DFT results

crystal	symmetry	case	method	result
ZnCaOSe	P63mc	-	PBEsol+D3	lowest zone-center optical phonon frequency (negative if imaginary) 59.77 1/cm
CuAlN	P4/nmm	at 12 GPa	DFT (r2SCAN)	lowest zone-center optical phonon frequency (negative if imaginary) 112.4 1/cm
Nb2FeCa3O9	P-3m1	-	MACE-MPA-0 (machine-learned potential)	lowest zone-center optical phonon frequency (negative if imaginary) -173.5 1/cm
In2LiPd	Fm-3m	-	DFT (PBEsol)	lowest zone-center optical phonon frequency (negative if imaginary) 123.6 1/cm
Zr2TaRh	P4/mmm	-	hybrid DFT (HSE06)	lowest zone-center optical phonon frequency (negative if imaginary) 115.7 1/cm
MgLiCsTe2	C2/m	-	MACE-MPA-0 (machine-learned potential)	lowest zone-center optical phonon frequency (negative if imaginary) 34.96 1/cm
Ca3Hf3Sb2P4	P-1	-	DFT (PBEsol)	lowest zone-center optical phonon frequency (negative if imaginary) 75.32 1/cm
Na2RbH3	Immm	+1.5% uniaxial strain along [001]	DFT (r2SCAN)	lowest zone-center optical phonon frequency (negative if imaginary) 74.78 1/cm
Ti2ZrB2	I4/mmm	-	DFT (PBEsol)	lowest zone-center optical phonon frequency (negative if imaginary) 192.0 1/cm; phonon-limited in-plane resistivity ρ_ab at 300 K 25.65 μΩ-cm; 300 K lattice-scattering resistivity along c 25.82 μΩ-cm; electron-phonon coupling constant λ 0.600; electron mean free path at 300 K 3.433 nm
Ni2Cr	P63/mmc	-	SevenNet-l3i5 (machine-learned potential)	lowest zone-center optical phonon frequency (negative if imaginary) 64.29 1/cm
RuMoTaHf	P4mm	-	SevenNet-l3i5 (machine-learned potential)	lowest zone-center optical phonon frequency (negative if imaginary) 66.87 1/cm
Ba3In2O6	I4/mmm	-	DFT (r2SCAN)	lowest zone-center optical phonon frequency (negative if imaginary) 59.90 1/cm; mean electronic dielectric constant ε_∞ 4.239; zero-frequency electronic refractive index (directional average) 2.059
CaBaOSe	P63mc	on the lattice of BaCaOS	BEEF-vdW	lowest zone-center optical phonon frequency (negative if imaginary) 49.83 1/cm
MgIr2Sn2	P-3m1	+1.5% biaxial strain in the (11-20) plane, other dimensions held	DFT (r2SCAN)	lowest zone-center optical phonon frequency (negative if imaginary) 70.19 1/cm
V2ZrN	P4/nmm	-	DFT (PBEsol)	lowest zone-center optical phonon frequency (negative if imaginary) 99.98 1/cm
Ni2Ti2GeSi	R3m	on the lattice of Ti2Pt2GeSi	SevenNet-l3i5 (machine-learned potential)	lowest zone-center optical phonon frequency (negative if imaginary) 59.82 1/cm
NiAlGe	F-43m	at 8 GPa	hybrid DFT (HSE06)	lowest zone-center optical phonon frequency (negative if imaginary) 235.9 1/cm
CaMgAgY	F-43m	+3.6% uniaxial strain along [110], other dimensions held	hybrid DFT (HSE06)	lowest zone-center optical phonon frequency (negative if imaginary) 50.33 1/cm
GaIn3Sb4	I-42m	-	WC	lowest zone-center optical phonon frequency (negative if imaginary) 39.43 1/cm
Au2In3Sb	P-4m2	-	DFT (PBEsol)	lowest zone-center optical phonon frequency (negative if imaginary) 45.52 1/cm; phonon-limited in-plane resistivity ρ_ab at 300 K 20.45 μΩ-cm; 300 K lattice-scattering resistivity along c 24.88 μΩ-cm; electron-phonon coupling constant λ 0.629; electron mean free path at 300 K 6.893 nm
BiNaRbKF6	F-43m	on the lattice of KRbNaInF6	SevenNet-l3i5 (machine-learned potential)	lowest zone-center optical phonon frequency (negative if imaginary) -101.2 1/cm
HgSnCs2Cl6	R-3	on the lattice of Cs2SnHgBr6	DFT (r2SCAN)	lowest zone-center optical phonon frequency (negative if imaginary) -72.10 1/cm
SnKS3	P-1	-4.5% biaxial strain in the (001) plane, other dimensions held	DFT (PBEsol)	lowest zone-center optical phonon frequency (negative if imaginary) 64.60 1/cm
zinc-blende CdTe	F-43m	-1.6% uniaxial strain along [110]	PBEsol+D3	lowest zone-center optical phonon frequency (negative if imaginary) 155.9 1/cm
SnCuRuMg	F-43m	-	DFT (PBEsol)	lowest zone-center optical phonon frequency (negative if imaginary) 118.0 1/cm; electron-phonon coupling constant λ 0.468; electron mean free path at 300 K 6.346 nm
SnGa2MgN4	I-42m	-	hybrid DFT (HSE06)	lowest zone-center optical phonon frequency (negative if imaginary) 181.3 1/cm
In2Ga3NAs4	R3m	+1% biaxial strain in the (0001) plane	PET-OMat-S (machine-learned potential)	lowest zone-center optical phonon frequency (negative if imaginary) 34.30 1/cm
LaPtNiSn	R3m	-	DFT (PBEsol)	lowest zone-center optical phonon frequency (negative if imaginary) 76.71 1/cm; phonon-limited in-plane resistivity ρ_ab at 300 K 19.87 μΩ-cm; 300 K lattice-scattering resistivity along c 71.47 μΩ-cm; electron-phonon coupling constant λ 0.483; electron mean free path at 300 K 5.936 nm